First-principles data

Within HSE06 hybrid DFT, MnTeSe [No. 216] is found to have a calculated band gap of 0.0 eV.
Within r²SCAN, from the Fermi surface, Sr3Ag [No. 62] is found to have a mean free-carrier plasma frequency ωpl of 2.02 eV.